Calculated properties

Mn8Co (space group #139)
functional: SevenNet-0 (machine-learned potential)
remark: not the ground state
conventional cell volume (Z = 2): 194.7 Å³
volume per atom: 10.81 Å³

PdIn2 (space group I4/mcm)
functional: r2SCAN
conventional cell volume: 246.0 Å³
number of formula units Z: 4
volume per atom: 20.50 Å³